Calculated properties

We ran r²SCAN on a (100)-oriented surface of Rh2O3(II)-type In2O3 (top layer O, then In) and found that its calculated surface gap is 1.22 eV.